Calculated properties

At the r2SCAN+rVV10 level, the Au(001)/lithiophosphate-structured Li3PO4(010) interface shows an interface spacing of 2.61 Å.

According to r2SCAN+rVV10, the Al(111)/SiC(110) (zinc blende type) interface has an interface spacing of 2.11 Å.

According to r2SCAN+rVV10, Au(001) on HfO2(101) (tetragonal zirconia structure) has an interface spacing of 2.06 Å.

According to r2SCAN+rVV10, the Pt(001)/Hf-terminated orthorhombic perovskite-structured SrHfO3(010) interface has an interface spacing of 2.13 Å.

According to r2SCAN+rVV10, CuZn(110) on Sr-ended SrZrO3(101) (orthorhombic perovskite structure) has an interface spacing of 2.56 Å.

At the r2SCAN+rVV10 level, the NiAl(110)/HfO2(001) (tetragonal zirconia type) interface shows an interface spacing of 2.04 Å.

At the r2SCAN+rVV10 level, the Al(111)/MnP-structured NiSi(210) interface shows an interface spacing of 1.80 Å.